crystal; space group; functional; result
ThTcSi; P4/nmm, tetragonal; PBEsol+DMFT at 600 K with a fixed double counting; magnetic-ion character at the poorer band edge in DMFT, set to 0 if gapless or if a wide band determines the gap 0.00 %
BaZrAs2; R-3m, rhombohedral; r²SCAN+rVV10; "per-atom electron population of the occupied Ba(5p) states 6.0; barycentre of the filled part of the Ba 5p band referenced to the Fermi energy -13.32 eV; per-atom electron population of the occupied Zr(4d) states 2.7; per-atom electron population of the occupied As(4s) states 1.7; barycentre of the filled part of the As 4s band referenced to the Fermi energy -10.14 eV; per-atom electron population of the occupied As(4p) states 4.2"
In4Ga2Bi3; P-1, triclinic; r²SCAN+rVV10; "In-5s N(E_F) per eV per In atom 0.11; In-5p N(E_F) per eV per In atom 0.23; Ga-4s N(E_F) per eV per Ga atom 0.097; Ga-4p N(E_F) per eV per Ga atom 0.21; Bi-6s N(E_F) per eV per Bi atom 0.042; Bi-6p N(E_F) per eV per Bi atom 0.35"
Sr2CrF8; C2/m; HSE; largest absolute integrated magnetization in any Cr atomic sphere 1.61 μ_B
Ag2CuPdF6; P2_1/c, monoclinic; r²SCAN+U; "largest spin magnetic moment in an atom-centered sphere 1.37 μ_B; average spin splitting in the highest 1 eV of occupied states 0.011 eV; average spin splitting within 1 eV above the conduction band minimum 0.005 eV; altermagnetic stabilisation energy, min E_other − min E_AM 3.1 meV per magnetic atom"
ScNb2C2; C2/c; r²SCAN; "Im ε_inter at ħω = 3 eV 11; Im ε_inter at ħω = 5 eV 10"
KYP4O12; P2_1, monoclinic; r²SCAN+SOC; "spin splitting ΔE_VB 1 meV; magnitude of the conduction-band spin splitting 0.00 meV"
α-P4S3I2; -; r²SCAN+rVV10 shifted to the HSE06 gap; "refractive index at 27° from [001] at a wavelength of 589 nm 2.43; n (λ = 589 nm, E at 19° to b) 2.60; 589 nm refractive index along an indicatrix axis inclined at 32° to a 2.66"
ScMg3Cu8; R3m, rhombohedral; r²SCAN; "shortest Cu–Cu bond length 2.46 Å; Mg–Cu nearest-neighbor distance 2.86 Å; Sc–Cu nearest-neighbor distance 2.88 Å"
L12 TaCo3; Pm-3m, cubic; PET-OMat-S (machine-learned potential); formation energy -0.2 eV atom⁻¹
BN(0001) [P6_3/mmc] on a ZnS(0001)A [P6_3mc] [4H polytype] substrate; -; r²SCAN+rVV10; "ideal work of separation 0.175 J/m^2; shortest nearest-neighbor distance across the interface 3.37 Å; interface dipole (ID) -0.0875 eV"
Ca3Ag4Sn2; C2/m; r²SCAN; maximum ρλ over the transport axes 28.0 ×10⁻¹⁶ Ω m²
K2TlTe2; Ibam, orthorhombic; r²SCAN+rVV10; "volume-normalised absorption cross-section of a small spherical particle in water over 400–700 nm 12 μm²/μm³; volume-normalised absorption cross-section of a small spherical particle in water over 700–1350 nm 3.0 μm²/μm³"
HfZr2Ni2Pd2P4; Pm, monoclinic; r²SCAN; "Im ε_inter at ħω = 3 eV 14; Im ε_inter at ħω = 5 eV 8.7"
FeCoNiIr; Pmmm, orthorhombic; r²SCAN; "Co–Ir nearest-neighbor distance 2.56 Å; Fe–Ni nearest-neighbor distance 2.56 Å"
Mg14ZnCrO16; Pmmm; r²SCAN+U; "elastic shear modulus 120 GPa; E 291 GPa; lateral contraction ratio ν 0.21; density ρ 3.93 g/cm^3; bulk modulus (K) 167 GPa; universal anisotropic index 0.25"